[r²SCAN+rVV10] HgCd2AsAt3 (space group Pmm2, orthorhombic): unit cell volume (Z = 1) = 269.0 Å³, volume per atom = 38.43 Å³
[PBEsol] zinc-blende gallium monophosphide (space group F-43m, cubic): unit cell volume (8 atoms) = 160.6 Å³
[r²SCAN] La2HfO5 (space group Pnma): unit cell volume = 524.5 Å³, number of atoms in the cell = 32, volume per atom = 16.39 Å³
[OFR2] Na2LaBiTe2S2 (space group P2/m, monoclinic): unit cell volume = 231.4 Å³, number of formula units Z = 1